Computed values

When BaZnAl2 [R-3m] is calculated with DFT (r2SCAN), the single-crystal elastic constant C11 is 94.4 GPa, the single-crystal elastic constant C12 is 23.6 GPa, the single-crystal elastic constant C13 is 19.7 GPa, the single-crystal elastic constant C33 is 69.7 GPa, the single-crystal elastic constant C44 is 27.9 GPa and the single-crystal elastic constant C14 is 13.6 GPa.
We ran r2SCAN+rVV10 on C6H10Ag2I2N2S2 [P-1] and found that its single-crystal elastic constant C11 is 24.0 GPa, its single-crystal elastic constant C12 is 11.6 GPa, its single-crystal elastic constant C13 is 10.3 GPa, its single-crystal elastic constant C22 is 18.8 GPa, its single-crystal elastic constant C23 is 12.2 GPa and its single-crystal elastic constant C33 is 31.3 GPa.
When CH6MnN10 [P21/c] is calculated with r2SCAN+rVV10, the single-crystal elastic constant C11 is 47.8 GPa, the single-crystal elastic constant C12 is 16.0 GPa, the single-crystal elastic constant C13 is 17.4 GPa, the single-crystal elastic constant C22 is 24.7 GPa, the single-crystal elastic constant C23 is 16.0 GPa and the single-crystal elastic constant C33 is 38.5 GPa.
When TiSn(PO4)2 [P21/m] is calculated with DFT (r2SCAN), the single-crystal elastic constant C11 is 89.7 GPa, the single-crystal elastic constant C12 is 14.6 GPa, the single-crystal elastic constant C13 is 38.2 GPa, the single-crystal elastic constant C22 is 149 GPa, the single-crystal elastic constant C23 is 71.8 GPa and the single-crystal elastic constant C33 is 75.9 GPa.
We ran r2SCAN+rVV10 on C6H10N3O6PZn [P-1] and found that its single-crystal elastic constant C24 is 3.2 GPa, its single-crystal elastic constant C25 is -0.4 GPa, its single-crystal elastic constant C26 is -11.0 GPa, its single-crystal elastic constant C34 is 2.5 GPa, its single-crystal elastic constant C35 is 1.5 GPa and its single-crystal elastic constant C36 is 0.2 GPa.
When SrCa3Zn2 [P4mm] is calculated with DFT (r2SCAN), the single-crystal elastic constant C11 is 49.1 GPa, the single-crystal elastic constant C12 is 11.6 GPa, the single-crystal elastic constant C13 is 14.4 GPa, the single-crystal elastic constant C33 is 39.9 GPa, the single-crystal elastic constant C44 is 15.2 GPa and the single-crystal elastic constant C66 is 19.1 GPa.
When Y4Au3Ga [Pmm2] is calculated with DFT (r2SCAN), the single-crystal elastic constant C44 is 46.7 GPa, the single-crystal elastic constant C55 is 3.4 GPa and the single-crystal elastic constant C66 is 49.9 GPa.
When La3CdAlS7 [P63] is calculated with DFT (r2SCAN), the single-crystal elastic constant C11 is 103 GPa, the single-crystal elastic constant C12 is 36.3 GPa, the single-crystal elastic constant C13 is 46.7 GPa, the single-crystal elastic constant C33 is 63.3 GPa and the single-crystal elastic constant C44 is 36.0 GPa.